Simulation summary

| Crystal | Space group | Case | Method | Remark | Result | experimental value |
|---|---|---|---|---|---|---|
| Ba2O2S2Si | P21/m | - | r²SCAN | - | average on-site force constant of Ba 82 N/m; average on-site force constant of Si 526 N/m; average on-site force constant of O 228 N/m; average on-site force constant of S 129 N/m | - |
| Al2BaMgZn2 | P-3m1 | neutral Zn interstitial (Zn_i), calculated in a cell of 24 atoms | N12 | - | near-Fermi-level density of states (DOS, window half-width ≈ 0.4 eV) 0.450 states/eV per atom | - |
| Mg5O6V | C2/m | - | r²SCAN+U and HSE06 | - | optical permittivity ε_opt 3.25; ionic dielectric constant 6.27; index of refraction 1.80; refractive index anisotropy (Δn) 0.001; normal-incidence reflectance below the band gap 0.082; high-frequency polarizability α_∞ 11.6 Å³ per formula unit | - |
| YSc2In3Se6 | C2/m | electrons | r²SCAN + SOC | The undoped crystal's own electrons and holes change the coefficient by 10 μV/K or more up to 10¹⁹ per cm³ at 600 K and up to 10²⁰ at 900 K, and the second set's often at heavier doping and lower temperature too. Those values, of which some even have their sign reversed, hang on the gap, and on giving electrons and holes the same relaxation time. r2SCAN usually makes a gap too narrow | peak τ-scaled power factor σS²/τ at 300 K 24 ×10¹⁰ W/(m K² s); peak τ-scaled power factor σS²/τ at 600 K 44 ×10¹⁰ W/(m K² s); peak τ-scaled power factor σS²/τ at 900 K 57 ×10¹⁰ W/(m K² s) | - |
| CS4Sc5 | I4/mmm | - | r²SCAN | - | plasma frequency 4.45 eV; rms band velocity at the Fermi level 5.88 ×10⁵ m/s; interconnect figure of merit ρλ 15.2 ×10⁻¹⁶ Ω m²; min. plasma freq. 2.89 eV; ħω_p (max) 5.05 eV; figure of merit ρλ along the optimal transport axis 12.1 ×10⁻¹⁶ Ω m² | - |
| B2EuH6 | C2/m | - | r²SCAN | - | occupation n_1s per H atom 0.9; band center ε_1s − E_VBM of occupied H states -6.55 eV | - |
| Ba6Nb5S17 | P1 | - | r²SCAN+rVV10 | - | bulk modulus 45 GPa | - |
| CaO4Rh2 | Pnma | neutral O monovacancy (V_O) | r²SCAN | - | change in total supercell magnetisation on introducing a vacancy 0.00 μB | - |
| Br6Na2Pt | R-3 | - | r²SCAN+rVV10 | - | modulus of the bromine nuclear quadrupole coupling e²Qq/h 409 MHz; highest zero-field quadrupole resonance frequency of the Br nuclei 205 MHz | - |
| F5KMgTl2 | Immm | - | r²SCAN | - | mean atomic volume 17.2 A^3/atom | - |
| wurtzite LaN | - | - | r²SCAN | - | effective mass of electrons 0.45 m_0 | - |
| Nb2SnTa | Cmcm | - | Eliashberg theory (on r²SCAN's linear response, with PBEsol's spin-orbit correction) | - | Sommerfeld coefficient γ (r2SCAN, SOC-corrected where applicable) 12.12 mJ/(mol K²); anisotropic Eliashberg T_c (r2SCAN, with any spin-orbit correction) 4.2 K; total EPC strength 0.68; isotropic Eliashberg T_c 3.5 K; relative width of the superconducting gap distribution on the Fermi surface in r2SCAN, with any spin-orbit coupling correction 64 %; clean-limit London penetration depth (r2SCAN, with any spin-orbit correction) 88 nm | Nb2SnTa (Pm-3n): superconducting temperature 16.4 K |
| Na2O4S-II | - | - | r²SCAN | - | m_h* along b 5.3 m_0; effective hole mass along the crystallographic c axis 7.6 m_0; hole mass along the a-axis 17 m_0 | - |
| AgBr6MoNa | P-31c | - | r²SCAN+U+rVV10 | - | DOS effective mass m_d* of the conduction band 0.81 m_0; 300 K effective density of conduction-band states N_C 1.8e+19 cm⁻³; energy difference from the first conduction band to the next with the same spin 0.05 eV; separation between the spin-up and spin-down conduction band minima 1.85 eV; valence-band hole effective mass 1.8 m_0; valence-band density-of-states effective mass 3.5 m_0 | - |
| BaCuGdSe3 | Cmcm | - | r²SCAN+rVV10 and PBEsol | - | highest polar LO phonon frequency 212 cm⁻¹ | - |
| Cl5LiTl2V | Cmc21 | - | r²SCAN+U+rVV10 | - | calculated VBM–CBM gap 2.09 eV | - |